DFT (LDA) gives Ga5As2Sb3 in Imm2 (on the lattice of In5As2Sb3) a density of states within about 0.2 eV of the Fermi energy of 0.068 states/eV per atom.

DFT-PBEsol predicts that LiFeF4 in Cmmm (-0.8% strain applied along the [100] axis) has a mean atomic volume of 10.9 Å³ per atom.

DFT-HSE06 gives PbGaO(BO3) in Pnma a calculated Eg of 4.36 eV.

r²SCAN+rVV10 with HSE06 band edges predicts that sulfur incorporated on the chlorine sublattice in Hg2PBrCl in C2/m (in equilibrium with the competing phases the host would decompose into) has a formation energy (charge +3, Fermi level at VBM) of 0.23 eV, a formation energy (charge +2, Fermi level at VBM) of 0.55 eV, a formation energy (charge +1, Fermi level at VBM) of 0.64 eV and a formation energy (charge -1, Fermi level at VBM) of 2.13 eV.

DFT-r2SCAN predicts that the (001) surface of CuGe2P3 in Cc (remark: may be polar) has a specific surface energy of 0.89 J m-2.

r²SCAN+rVV10 gives PuH2Cl in R-3m a 11 component of the elastic stiffness tensor in Voigt notation of 131 GPa, a 12 component of the elastic stiffness tensor in Voigt notation of 30.2 GPa, a 13 component of the elastic stiffness tensor in Voigt notation of 9.7 GPa, a 33 component of the elastic stiffness tensor in Voigt notation of 42.2 GPa, a 44 component of the elastic stiffness tensor in Voigt notation of 10.9 GPa and a 14 component of the elastic stiffness tensor in Voigt notation of -3.0 GPa.

r²SCAN+rVV10 with HSE06 band edges predicts that As on P's site in SrCaP2 in P-62m (site 2e at 0 0 0.19, in the growth that favours it most) has a formation energy (charge 0, Fermi level at VBM) of 0.14 eV, a formation energy (charge -1, Fermi level at VBM) of 1.11 eV and a formation energy (charge -2, Fermi level at VBM) of 2.27 eV.

r²SCAN+rVV10 gives gallium(010) on top of B-terminated rhenium diboride (0001) an interface separation energy of 1.60 J m-2, a work of adhesion (limited to the metal's work of cohesion) of 1.60 J m-2 and an interfacial distance of 2.06 Å.

r²SCAN+rVV10 predicts that Rb2PdSnBr6 in Fm-3m has a mean atomic volume of 31.9 Å³ per atom.

r²SCAN+rVV10 gives KNa2In3I6 in C2/m an average QTAIM atomic volume of K of 22.0 Å^3, an average QTAIM atomic volume of Na of 10.6 Å^3, an average QTAIM atomic volume of In of 32.9 Å^3 and an average QTAIM atomic volume of I of 54.1 Å^3.

DFT-PBEsol gives BaSr8As6 in R-3 a bulk modulus K of 34 GPa.

DFT-r2SCAN gives the (130) surface of Ta4SiC2 in Cmcm (ending in Si over Ta) a workfunction of 4.11 eV.

r²SCAN+rVV10 with HSE06 band edges gives Pm-3m SmRh(110) on Ama2 Sr2SnS4(010) (remark: this method failed a lab check: a barrier's change between two metals on one substrate; 4f levels left out) an n-type Schottky barrier height of 0.32 eV and a p-type Schottky barrier height of 3.26 eV.

r²SCAN+rVV10 predicts that PbHgPuBr6 in P312 has a m* of holes parallel to the (001) plane of 3.8 mₑ and a hole effective mass along the c axis of 3.9 mₑ.

DFT (LDA) predicts that Ti3MoN4 in R-3m (+3% biaxial strain in the (0001) plane, other dimensions held) has a density of states within about 0.2 eV of the Fermi energy of 0.522 states/eV per atom.

DFT-r2SCAN gives YSc3Ni2 in Pmc21 a bulk modulus K of 74 GPa.